{"compound": "Sb₂O₅", "space_group": "C2/c", "method": "hybrid DFT (HSE06)", "calculated band gap [eV]": 2.44, "measured": "Sb2O5 (phase not stated): band gap = 3.0 eV (anodic passive film on the metal)"}
{"compound": "Pb2MnV2O8(OH)", "space_group": "P21/m", "method": "r2SCAN+U", "sizes of spin moments (with spin-orbit coupling, Mn) [μB]": 3.33, "net spin moment (with spin-orbit coupling) [μB per formula unit]": 4.00}
{"compound": "I4/mcm W5Si3(110) on P-4m2 AlInAs2(100) [zincblende (110)]", "method": "r2SCAN+rVV10 with HSE06 band edges", "remark": "this method failed a lab check: a barrier's change between two metals on one substrate", "electron barrier [eV]": 0.393, "hole barrier [eV]": 1.01}
{"compound": "HfFe₆Al₆", "space_group": "Immm", "method": "r2SCAN+DMFT at 600 K with a fixed double counting, paramagnetic, with an assumed rate for phonons", "resistivity at 600 K by DMFT [μΩ cm]": 134, "Seebeck coefficient at 600 K by DMFT [μV/K]": -0.3}
{"compound": "SrPbBi₂TiNb₂O₁₂", "space_group": "I4mm", "method": "DFT (r2SCAN)", "hole mass (in the ab plane) [m_e]": 0.68}
{"compound": "Rb₂PbTh₂Te₆", "space_group": "C2/m", "method": "r2SCAN+rVV10", "field gradient Vzz (Rb) [×10²¹ V/m²]": -2.40, "field gradient's asymmetry (Rb)": 0.36, "quadrupole coupling size (Rb) [MHz]": 7.75, "highest NQR line (Rb) [MHz]": 3.96, "field gradient Vzz (Pb) [×10²¹ V/m²]": -4.81, "field gradient's asymmetry (Pb)": 0.36}
{"compound": "TiTaRe₂", "space_group": "Fm3̄m", "system": "(311) surface", "method": "DFT (r2SCAN)", "work function [eV]": 3.96}
{"compound": "beta-BeO", "system": "+2.4% biaxial strain in the (100) plane, other dimensions held", "method": "HSE06+BSE", "binding energy of the lowest direct exciton [eV]": 0.685, "energy of the lowest bright exciton [eV]": 7.937, "refractive index at 589 nm with excitons": 1.766, "measured": "unstrained BeO (hexagonal, P63mc): refractive index = 1.719 (293 K); unstrained BeO (wurtzite, P63mc): exciton binding energy = 175 meV, or 0.175 eV"}
{"compound": "ScNb₅", "space_group": "Cmmm", "method": "DFT (r2SCAN)", "reflectance (450 nm) [%]": 52, "reflectance (550 nm) [%]": 54, "reflectance (633 nm) [%]": 61, "reflectance (650 nm) [%]": 63}
{"compound": "Co₂NiAg", "space_group": "P4/mmm", "system": "Zn(Ni), 1 in 8", "method": "DFT (PBEsol)", "density of states within about 0.4 eV of the Fermi level [states/eV per atom]": 1.295, "spin polarisation near the Fermi level [%]": -74.94, "largest spin moment on one atom [μB]": 1.755}
{"compound": "MgAgAu₂Zn₂", "space_group": "P3̄m1", "method": "DFT (r2SCAN)", "states at the Fermi level per eV per atom of its element (Ag 4d)": 0.036, "states at the Fermi level per eV per atom of its element (Au 5d)": 0.046, "states at the Fermi level per eV per atom of its element (Zn 3d)": 0.005}
{"compound": "Mn4FePtNi4", "space_group": "P4/m", "system": "(110) surface, 4.7 Å film", "method": "hybrid DFT (HSE06)", "work function [eV]": 3.83}
{"compound": "Tl2ScF5", "space_group": "C2/c", "method": "DFT (r2SCAN)", "r2SCAN gap without the coupling [eV]": 4.40}
{"compound": "SrHf₀.₅Ge₀.₅O₃/PbZr₀.₅Ti₀.₅O₃ interface (substrate: SrHf₀.₅Ge₀.₅O₃(001))", "method": "a dielectric-dependent hybrid + SOC", "hole barrier from the first layer into the second [eV]": -1.351, "calculated first layer's gap [eV]": 7.165, "calculated second layer's gap [eV]": 3.079}
{"compound": "In₀.₂₅Al₀.₇₅As/In₀.₁₂₅Al₀.₈₇₅As interface (substrate: GaAs(001))", "method": "HSE06 + SOC", "electron barrier from the first layer into the second [eV]": -0.031, "hole barrier from the first layer into the second [eV]": 0.109, "calculated first layer's gap [eV]": 1.791, "calculated second layer's gap [eV]": 1.869}
{"compound": "LiZr₃Se₆", "space_group": "P3̄m1", "method": "r2SCAN+rVV10", "mean Bader basin volume (Li) [Å³]": 3.7, "mean Bader basin volume (Zr) [Å³]": 13.6, "mean Bader basin volume (Se) [Å³]": 31.4}